{"formula": "AlHgLi₂", "sg": "P4/mmm", "xc": "DFT (r2SCAN)", "net moment [μB/formula unit]": 0.00}
{"formula": "NiCoRhIr", "sg": "R3m", "xc": "HISS", "remark": "other calculations of this phase find no net moment", "net magnetic moment per formula unit [μB]": 4.77}
{"formula": "LaVI5O16", "sg": "P21/c", "xc": "revPBE", "net magnetic moment [μB per formula unit]": 1.00}
{"formula": "Ti₆ThN₂", "sg": "I4/mmm", "xc": "DFT (r2SCAN)", "magnetic moment per formula unit [μB]": 0.00}
{"formula": "LiNbO3-type ScFeO₃", "xc": "hybrid DFT (HSE06)", "net magnetic moment per formula unit [μB]": 0.00}
{"formula": "chalcopyrite BeSiP₂", "xc": "hybrid DFT (HSE06)", "net magnetic moment per formula unit [μB]": 0.00}
{"formula": "PdMnP", "sg": "P4/nmm", "xc": "r²SCAN+rVV10", "magnetic moment per formula unit [μB]": 2.01}
{"formula": "GdB₉", "sg": "P3̄m1", "xc": "DFT (r2SCAN)", "net moment [μB per formula unit]": 7.0}